Computed values

compound; symmetry; method; calculated density [g/cm^3]; avg. NN distance rNN [angstrom]; lattice parameter along the a axis [angstrom]; b-axis lattice constant [angstrom]; lattice constant c [angstrom]; average nearest-neighbor distance around Ta (CN = 8) [angstrom]
Ta5WLi4; Cmmm; DFT-r2SCAN; 10.73; 2.738; 4.672; 15.84; 4.669; 2.826